DFT results

We ran r²SCAN+rVV10 on a film of Im-3m Na(110) on P6$_3$/mmc MoS$_2$(0001) (remark: this method failed a lab check: work of separation) and found that its work of separation is 0.75 J/m².
We ran r²SCAN+rVV10 on P63/mmc Cr2AlC(10-10) on Fm-3m LaSe(100) and found that its work of separation is 1.36 J/m², its shortest nearest-neighbour distance across the interface is 2.57 angstrom and its contact potential V$_c$ is 2.19 eV.
We ran r²SCAN+rVV10 on a film of P6/mmm SrAg$_5$(11-21) on P2$_1$/m ZrS$_3$(001) (remark: this method failed a lab check: work of separation) and found that its work of separation is 1.05 J/m².
We ran r²SCAN+rVV10 on Pm-3m ZrRh3(100) on Imma Zn2SnO4(001) [spinel (100)] (remark: this method failed a lab check: work of separation) and found that its work of separation is 2.41 J/m².
We ran r²SCAN+rVV10 on a film of R-3m YOF(0001) on R-3m Bi$_2$Te$_3$(0001) and found that its work of separation is 0.23 J/m², its shortest nearest-neighbour distance across the interface is 3.16 angstrom and its interface dipole is -0.06 eV.
When a film of I4/mmm MoSi$_2$(110) on P4/mmm FePd(101) is calculated with r²SCAN+rVV10, the work of separation is 4.01 J/m², the shortest nearest-neighbour distance across the interface is 2.38 angstrom and the contact potential V$_c$ is -0.51 eV.
We ran r²SCAN+rVV10 on Cmcm YGe3(001) on P21/m MoTe2(001) and found that its work of separation is 0.56 J/m², its shortest nearest-neighbour distance across the interface is 2.90 angstrom and its contact potential V$_c$ is -0.57 eV.
When Cmcm ZrSi(111) on C2/c CaAl4O7(110) is calculated with r²SCAN+rVV10 (remark: this method failed a lab check: work of separation), the work of separation is 1.66 J/m².
We ran r²SCAN+rVV10 on Pm-3m ScPt(110) on Cmcm Y3Ge4(001) and found that its work of separation is 2.08 J/m², its shortest nearest-neighbour distance across the interface is 2.47 angstrom and its contact potential V$_c$ is 0.713 eV.
When P4/mmm CoPt(101) on P6/mmm TaB2(0001) is calculated with r²SCAN+rVV10, the work of separation is 5.27 J/m², the shortest nearest-neighbour distance across the interface is 2.44 angstrom and the contact potential V$_c$ is 0.192 eV.
When R-3m KYS2(0001) on Fm-3m CeO2(111) is calculated with r²SCAN+rVV10, the work of separation is 0.447 J/m², the shortest nearest-neighbour distance across the interface is 3.08 angstrom and the interface dipole is -3.00 eV.
When a film of P6$_3$/mmc Ti$_3$AlC$_2$(0001) on Pmmn CuTe(001) is calculated with r²SCAN+rVV10, the work of separation is 2.34 J/m², the shortest nearest-neighbour distance across the interface is 2.73 angstrom and the contact potential V$_c$ is 0.0128 eV.
When a film of P6$_3$mc GaN(11-20) on R-3m La$_2$GeI$_2$(0001) is calculated with r²SCAN+rVV10, the work of separation is 0.302 J/m², the shortest nearest-neighbour distance across the interface is 3.20 angstrom and the interface dipole is 0.589 eV.
We ran r²SCAN+rVV10 on P-3m1 SnS2(0001) on R-3 Te4O9(0001) and found that its work of separation is 0.269 J/m², its shortest nearest-neighbour distance across the interface is 3.22 angstrom and its interface dipole is -0.00784 eV.
When a film of Pm-3m YMg(110) on P-3m1 TiTe$_2$(0001) is calculated with r²SCAN+rVV10, the work of separation is 1.59 J/m², the shortest nearest-neighbour distance across the interface is 2.78 angstrom and the contact potential V$_c$ is -1.29 eV.
When a film of Fm-3m Ag(110) on I4$_1$22 CdAs$_2$(110) is calculated with r²SCAN+rVV10 (remark: this method failed a lab check: work of separation), the work of separation is 1.39 J/m².